First-principles data

According to DFT-r2SCAN, the a-Y$_{0.6}$Si$_{0.4}$O$_{1.7}$/4H-SiC heterojunction (remark: a learned potential made the glass) has a ρ (insulator) of 4.061 g cm⁻³ and a high-frequency dielectric constant of the insulator of 3.127.

According to r²SCAN+U, tetragonal Ba$_2$Ti$_2$O$_5$ (space group P4/mmm) has a worst-axis resistivity scaling figure of merit ρ$_0$ × λ of 488 ×10⁻¹⁶ Ω m².

According to DFT-r2SCAN, orthorhombic La$_4$Sn (space group Imma) has an unscreened free-electron (Drude) plasma energy of 2.51 eV, an unscreened plasma energy (minimum over polarisation directions) of 2.07 eV, a lowest plasmon energy ħω_pl of 10.02 eV, a plasmonic quality factor −ε$_1$/ε$_2$ at 633 nm of 0.35, a percentage of solar radiation absorbed by an opaque slab of 35 % and a visible light transmittance of a 10 nm film of 22 %.

According to DFT-r2SCAN, orthorhombic InGa$_5$ (space group Cmmm) has a Fermi-level DOS projected onto In 5s orbitals (per eV per In atom) of 0.12, a Fermi-level DOS projected onto In 5p orbitals (per eV per In atom) of 0.22, a Fermi-level DOS projected onto Ga 4s orbitals (per eV per Ga atom) of 0.10 and a Fermi-level DOS projected onto Ga 4p orbitals (per eV per Ga atom) of 0.23.

According to DD-RSH-CAM, F vacancy in LaSeF (space group P63/mmc) has a (+/0) CTL above the VBM of 2.94 eV and a (+/0) CTL below the CBM of 0.12 eV.

At the DFT-r2SCAN level, tetragonal Sc$_2$NiSi$_2$ (space group P4/mbm) shows a R at λ = 450 nm of 48 %, a R at λ = 550 nm of 51 %, a R at λ = 633 nm of 51 % and a R at λ = 650 nm of 50 %.

At the DFT-r2SCAN level, monoclinic BaBiO$_3$ (space group C2/m) shows a highest LO frequency of the IR-active modes of 526 cm-1.

At the DFT-r2SCAN level, monoclinic Ti$_2$Ta$_3$Si$_4$ (space group P2$_1$/c) shows a 3d-projected electron count per Ti site in the occupied bands of 3.0, a centre of gravity of the occupied Ti 3d states with respect to the Fermi energy of -2.20 eV, a 5d-projected electron count per Ta site in the occupied bands of 4.3, a centre of gravity of the occupied Ta 5d states with respect to the Fermi energy of -3.16 eV, a 3p-projected electron count per Si site in the occupied bands of 2.9 and a centre of gravity of the occupied Si 3p states with respect to the Fermi energy of -4.17 eV.

At the r²SCAN+U level, Ca4NiO5 (space group R-3m) shows a magnetization M of 0.00 μ_B/atom.

At the DFT-r2SCAN level, rhombohedral Rb$_2$HfTe$_3$O$_{12}$ (space group R-3m) shows a bulk modulus B of 119 GPa.

At the DFT-r2SCAN level, CdZnO2 (space group Pmn21) shows a bulk modulus B of 123 GPa.

According to DFT-r2SCAN, tetragonal Fe$_4$CoSiB$_2$ (space group I4/mcm) has an absorption cross section per unit volume of a small sphere in water from 400 to 700 nm of 17 μm²/μm³ and an absorption cross section per unit volume of a small sphere in water from 700 to 1350 nm of 6.5 μm²/μm³.

According to r²SCAN+rVV10, K3La2BiS6 (space group C2/m) has an electron m* at 5° relative to the a–b plane normal of 0.71 m₀, an electron mass 5° off the a-axis of 1.1 m₀ and an electron effective mass m$_e$* along the b direction of 1.1 m₀.

At the DFT-PBEsol level, Li (space group Im-3m) shows a bulk modulus B of 13 GPa. Experiment gives it a bulk modulus of 11.5 GPa (compressibility).

At the DFT-r2SCAN level, rhombohedral EuIr$_3$Ge$_7$ (space group R-3c) shows a magnetization M of 0.00 μ_B/atom.

According to DFT-PBEsol, orthorhombic Si$_2$Ge$_3$C (space group Imm2) (at 10 GPa) has a calculated E$_{gap}$ of 0.00 eV.

At the DFT-r2SCAN level, orthorhombic La$_3$AsO$_6$ (space group Cmc2$_1$) shows a formation enthalpy of -3.13 eV atom⁻¹.

According to r²SCAN+rVV10, Fr2SeBr4 (space group I4/mmm) has a Bader volume averaged over Fr sites of 43.2 Å3, a Bader volume averaged over Se sites of 28.5 Å3 and a Bader volume averaged over Br sites of 39.5 Å3.

At the r²SCAN+rVV10 level, hexagonal CsGeP (space group P6$_3$mc) shows a minimum Ge–P interatomic distance of 2.47 Å and a minimum Cs–P interatomic distance of 3.45 Å.

At the DFT-r2SCAN level, Ni8PdP2 (space group P-1) shows a L* value of 80, a colour parameter a* of 0.00, a colour coordinate b* of 7 and a chroma in the CIE L*a*b* colour space of 7.

At the DFT-r2SCAN level, tetragonal Ta$_4$Ru$_5$Ge (space group P4/mmm) shows an imaginary part of the interband dielectric function at 3 eV of 24 and an imaginary part of the interband dielectric function at 5 eV of 15.

According to DFT-r2SCAN, monoclinic TiGeRuO$_6$ (space group P2$_1$/c) has a formation enthalpy of -2.10 eV atom⁻¹.

At the DFT-HSE06 level, N$_\text{Ge}$-Al$_\text{Ge}$ in Ge shows a (0/2−) CTL above the VBM of 0.53 eV and a (0/2−) CTL below the CBM of 0.21 eV.

At the r²SCAN+DMFT at 600 K with J = 0.6 eV and a fixed double counting level, tetragonal Lu$_2$FeCoC$_2$ (space group P-4m2) (j: 0.6, double counting: fixed, bands: r2scan, kelvin: 600) shows a magnetic-ion character at the poorer band edge in DMFT, set to 0 if gapless or if a wide band determines the gap of 0.00 %.

At the DFT-r2SCAN level, Ca2Pt3CuSn4 (space group P-4m2) shows an absorption cross section per unit volume of a small sphere in water from 400 to 700 nm of 29 μm²/μm³ and an absorption cross section per unit volume of a small sphere in water from 700 to 1350 nm of 5.8 μm²/μm³.

According to DFT-HSE06, CaNi3B (space group P4mm) has a minimum optical phonon frequency ω$_{min}$ at the Γ point (imaginary modes negative) of 159.9 cm-1.

At the r²SCAN+rVV10 level, Rb2InSb2 (space group C2/m) shows an imaginary part of the interband dielectric function at 3 eV of 9.3 and an imaginary part of the interband dielectric function at 5 eV of 5.5.

According to DFT-r2SCAN, rhombohedral MgCu$_4$Ge$_2$ (space group R-3m) has a Fermi-level DOS projected onto Cu 3d orbitals (per eV per Cu atom) of 0.13, a Fermi-level DOS projected onto Ge 4s orbitals (per eV per Ge atom) of 0.037 and a Fermi-level DOS projected onto Ge 4p orbitals (per eV per Ge atom) of 0.62.

At the DFT-r2SCAN level, triclinic Ag$_3$CuS$_2$ (space group P1) shows a calculated E$_{gap}$ of 0.82 eV. When Ag3CuS2 (jalpaite, I41/amd) is measured, the optical gap is 1.05 eV (optical reflectance).

According to HSE06+SOC, electrons as charge carriers in delafossite CuAlO$_2$ (space group R-3m) has a S at carrier concentration 1e+18 cm⁻³ and T = 600 K of -567 uV/K, a S at carrier concentration 1e+19 cm⁻³ and T = 600 K of -371 uV/K, a S at carrier concentration 1e+20 cm⁻³ and T = 600 K of -190 uV/K and a S at carrier concentration 1e+21 cm⁻³ and T = 600 K of -110 uV/K.

At the DFT-r2SCAN level, cubic CoInSn (space group F-43m) shows an unscreened free-electron (Drude) plasma energy of 3.85 eV, a lowest plasmon energy ħω_pl of 13.71 eV, a plasmonic quality factor −ε$_1$/ε$_2$ at 633 nm of 0.08, a percentage of solar radiation absorbed by an opaque slab of 39 %, a visible light transmittance of a 10 nm film of 24 % and a ⟨ε$_2$^inter⟩ (800–2500 nm) of 37.

At the DFT-HSE06 level, monoclinic NaTl$_2$NpS$_4$ (space group P2/m) shows a calculated E$_{gap}$ of 0.46 eV.